Computed values

DFT (r2SCAN) predicts that Ca2NiRhSn2 (Pmc2_1) has a small-sphere absorption in water over the 400–700 nm range of 24 μm²/μm³ and a small-sphere absorption in water over the 700–1350 nm range of 6.8 μm²/μm³.